First-principles data

Task: estimate the GGA-PBEsol result for BaCaTe2 (P63/mmc).
Answer: lowest optical phonon at the zone centre (negative if imaginary) 46.05 cm⁻¹, mean lattice thermal conductivity at 300 K 3.146 W/(m K), lattice thermal conductivity across the c axis at 300 K 2.947 W/(m K), lattice thermal conductivity along the c axis at 300 K 3.544 W/(m K) and mean lattice thermal conductivity at 300 K with a single isotope of each element 3.202 W/(m K)